Calculated properties

Formula & Space group & Theory & Volume [Å³/atom] \\
\hline
TlIrS$_2$ & #194 & LDA & 19.4 \\
TiOs3Be8 & P3m1 & r2SCAN & 9.7 \\